DFT results

formula  symmetry  system  method  remark  result  observed
monoclinic La3BiO3  C2/m  neutral vacancy on the Bi sublattice, Bi-rich limit  r²SCAN  -  unrelaxed E_form 3.60 eV  -
rhombohedral AcCo2PaO6  R-3  -  r²SCAN+U  -  absolute value of the spin moment μS at the Co site (SOC included) 2.56 μ_B; net spin moment with SOC 5.99 μB per formula unit  -
MgCd3Te4  P-43m  -  r²SCAN  -  thermal expansion contribution to the band gap temperature coefficient at room temperature -0.04 meV/K; lattice expansion contribution to the zero-point renormalization of the band gap -12 meV; thermal expansion contribution to the band gap renormalization at room temperature (including zero-point expansion) -15 meV  -
monoclinic hafnium dioxide  -  complex formed by a F substitutional on O and a N substitutional on O  r²SCAN  F_O–N_O(+6) may not be converged; N_O(+5) may not be converged  complex binding energy (energy cost of separating the pair) for (F_{O}–N_{O})⁶⁺ formed from F_{O}⁺ + N_{O}⁵⁺ -0.92 eV  -
orthorhombic Sc2Pd3  Cmcm  -  r²SCAN  -  real part of the dielectric function at 633 nm -0.52; imaginary permittivity ε″ at 633 nm 8.8  -
TiNb2Zn6  P6/mmm  -  r²SCAN  -  volume-normalized absorption cross section of a small nanosphere in water (400–700 nm) 18 μm²/μm³; volume-normalized absorption cross section of a small nanosphere in water (700–1350 nm) 4.9 μm²/μm³  -
TiTaMoCo  Imm2  -  PBEsol  without LO-TO splitting  maximum zone-center phonon frequency (no LO-TO splitting) 282 cm-1  -
monoclinic NiAu2GaO6  C2/c  -  r²SCAN+U  -  per-atom electron population of the occupied Ni(3d) states 8.1; centroid of the occupied Ni 3d PDOS (E_VBM = 0) -3.47 eV; per-atom electron population of the occupied Au(5d) states 8.8; centroid of the occupied Au 5d PDOS (E_VBM = 0) -3.89 eV; per-atom electron population of the occupied Ga(4s) states 0.5; centroid of the occupied Ga 4s PDOS (E_VBM = 0) -6.08 eV  -
A-type gadolinium(III) oxide  -  (11-20) plane strained biaxially by +1.6%  PBEsol+SOC  -  max. atomic spin moment ms 6.737 μ_B; max. abs. orbital moment on a single atom 0.016 μ_B  -
parkerite-type Rh3Bi2S2  -  -  r²SCAN  -  volume-normalized absorption cross section of a small nanosphere in water (400–700 nm) 13 μm²/μm³; volume-normalized absorption cross section of a small nanosphere in water (700–1350 nm) 4.6 μm²/μm³  -
monoclinic Pr(SO4)(OH)  P2_1/c  temp. 300 K  r²SCAN  -  cubic force at classical thermal amplitudes (% of harmonic) 14  -
hexagonal NdPdAs  P6_3/mmc  -  HSE06  -  relaxation-time-normalized electrical conductivity of the undoped crystal at room temperature 71 ×10¹⁸ per Ω m s; relaxation-time-normalized electrical conductivity of the undoped crystal at 600 K 76 ×10¹⁸ per Ω m s; relaxation-time-normalized electrical conductivity of the undoped crystal at 900 K 84 ×10¹⁸ per Ω m s  -
orthorhombic KAmBr3  Cmcm  -  r²SCAN+rVV10  -  Bader volume averaged over K sites 21.7 Å³; Bader volume averaged over Am sites 24.2 Å³; Bader volume averaged over Br sites 40.8 Å³  -
cubic calcium fluoride  -  shear strain of +1.12% between the [110] and [001] directions  r²SCAN  -  lowest zone-center optical phonon frequency (negative if imaginary) 256.8 cm-1; ε∞ (isotropic average) 2.192; long-wavelength refractive index n∞ averaged over polarisation directions 1.480  unstrained CaF2 (Fm-3m): refractive index = 1.4 (at 4000 nm); unstrained CaF2 (fluorite, Fm-3m): electronic permittivity = 2.06 (at optical frequencies)
Ba4Pa3VO12  Im-3m  -  r²SCAN  -  minimum protactinium–oxygen bond distance d_min 2.16 Å; minimum vanadium–oxygen bond distance d_min 2.21 Å; minimum barium–oxygen bond distance d_min 3.09 Å  -
monoclinic SrCa3Zn  Cm  neutral interstitial Sr, 30-site supercell  r²SCAN+SOC  -  near-Fermi-level density of states (DOS, window half-width ≈ 0.4 eV) 1.036 states/eV per atom  -
orthorhombic Y3ScAs3S  Amm2  -  PET-OMAD-S (machine-learned potential)  -  average volume per atom 22 Å³ per atom  -
tetragonal K5La4Si4O16F  I-4  -  r²SCAN  -  mean K on-site force constant 58 N/m; mean La on-site force constant 192 N/m; mean Si on-site force constant 733 N/m; mean O on-site force constant 250 N/m; mean F on-site force constant 52 N/m  -
monoclinic Ti8Se3  C2/m  -  r²SCAN  -  elastic constant C44 87.8 GPa; elastic constant C55 71.2 GPa; elastic constant C66 79.3 GPa; elastic constant C15 0.8 GPa; elastic constant C25 -4.5 GPa; elastic constant C35 6.8 GPa  -
CsAgSnF6  P312  -  r²SCAN  -  average volume per atom 22 Å³ per atom  -
tetragonal FeAl5  I4/mcm  -  r²SCAN  -  worst-axis ρ0λ 30.1 ×10⁻¹⁶ Ω m²  -
monoclinic BaCu2F8  C2  -  r²SCAN  -  bulk modulus 31 GPa  -
orthorhombic ZrCu2P2  Cmcm  -  r²SCAN  -  Zr 4d projected DOS at the Fermi level (states/eV per Zr atom) 0.42; Cu 3d projected DOS at the Fermi level (states/eV per Cu atom) 0.084; P 3p projected DOS at the Fermi level (states/eV per P atom) 0.17  -
trigonal InGa2F9  P321  -  r²SCAN  -  EFG Vzz (In) -6.83 ×10²¹ V/m²; EFG asymmetry parameter η at the In site 0.00; magnitude of e²qQ/h at the In site 128 MHz; highest NQR transition frequency for In 21.3 MHz; EFG Vzz (Ga) -0.54 ×10²¹ V/m²; EFG asymmetry parameter η at the Ga site 0.00  -